Computed values

Within HSE, Se₄Ti₃ (0 1 0) [C2/m] (8.7 Å film) is found to have a density of states within about 0.2 eV of the Fermi energy of 0.403 states/eV per atom. Within r²SCAN, Mo₁₅S₁₉ [P6₃/m] is found to have a hydrostatic bulk modulus of 54.1 GPa. Within r2SCAN+rVV10, Se₆SnTe₂ [C2/m] is found to have a formation energy per atom of -0.1 eV atom⁻¹. Within r²SCAN, CoHfTa [Ima2] is found to have an interband contribution to ε_2 at 3 eV of 17 and an interband contribution to ε_2 at 5 eV of 9.5. BPbSc₃ [Pm-3m] was studied in r²SCAN, where its DOS at the Fermi level (SOC included) equals 0.22 per eV per atom. Within r²SCAN, BrNpO₈P₂ [P-1] is found to have a site-projected magnetic moment of Np of 1.83 Bohr magnetons. BaWF6 [C2/m] was studied in r2SCAN+U, where its conduction-band effective mass at 2° from the normal to the (001) plane equals 40 m0 and its b-axis electron effective mass equals 47 m0. Ga3SiCN3 [Pm] was studied in r²SCAN, where its high-frequency dielectric constant ε_∞ (r2SCAN) equals 5.60. Within r²SCAN, half-Heusler PtSnTi is found to have a stiffness coefficient c11 of 220 GPa, a stiffness coefficient c12 of 117 GPa and a stiffness coefficient c44 of 72.4 GPa. F incorporated on the S sublattice in N₁₂P₆SZn₄ [I-43m] was studied in r2SCAN with HSE06 band edges (remark: further charges may be stable), where its zero-phonon line for hole capture in charge state -1 equals 3.37 eV, its structural relaxation energy after a defect of charge -1 captures a hole equals 1.48 eV, its mean phonon energy ħω for hole capture at q = -1 equals 34 meV, its HR factor S, lower limit (h⁺ capture, charge state -1) equals 43.0, its classical nonradiative hole-trapping barrier (defect charge -1 before capture) equals 0.60 eV and its luminescence band maximum for radiative capture of a hole by the defect with charge -1 equals 1.89 eV. Al incorporated on the Ga sublattice adjacent to N incorporated on the O sublattice in IGZO (InGaZnO₄) [P2/m] (an ordered alloy) was studied in HSE (remark: the host may rearrange around N_O(+2)), where its E_b ((Al_{Ga}–N_{O})²⁺ from Al_{Ga}⁰ + N_{O}²⁺, energy released on pairing) equals 0.36 eV. Within r²SCAN, AlV3O9 [C2/c] is found to have a percentage change in lattice constant a for a volume change of 1% of 0.41, a Δb/b (%) per 1% ΔV/V of 0.17 and a percent change in lattice parameter c per 1% change in volume of 0.43. Within r2SCAN+rVV10, Ba₃N₃Si [Cmce] is found to have an average volume per atom of 26 Å³ per atom. Within optB88-vdW, Co₃Ir₃TaW [Amm2] (at 20 GPa) is found to have a calculated band gap E_g of 0.0 eV. MgZn3Te4 [I-42m] was studied in r2SCAN+rVV10, where its mass per unit volume equals 5.16 g/cm3, its energy above the lowest-energy combination of other phases equals 14 meV atom⁻¹ and its atomisation energy per atom equals 2.75 eV atom⁻¹. Within r²SCAN, As₂Ba₅C [P1] is found to have a formation energy per atom of -0.8 eV atom⁻¹.